First-principles data

In₂CuCa₂As₃ (space group P6̄m2), temperature: 300; Boltzmann equation in PET-MAD, on a structure that the potential relaxed and DFT didn't; share of the lattice thermal conductivity that is tunnelling between modes at 300 K by the Boltzmann equation in a learned potential 4 %; share of the heat-carrying phonons' scattering that is by four-phonon collisions at 300 K by the Boltzmann equation in a learned potential 6 %; free path beyond which half of the heat is carried at 300 K by the Boltzmann equation in a learned potential 19.9 nm
orthorhombic antiperovskite Ba₃SiO, temperature: 300; Boltzmann equation in PET-MAD, on a structure that the potential relaxed and DFT didn't; share of the lattice thermal conductivity that is tunnelling between modes at 300 K by the Boltzmann equation in a learned potential 20 %; share of the heat-carrying phonons' scattering that is by four-phonon collisions at 300 K by the Boltzmann equation in a learned potential 14 %; free path beyond which half of the heat is carried at 300 K by the Boltzmann equation in a learned potential 5.7 nm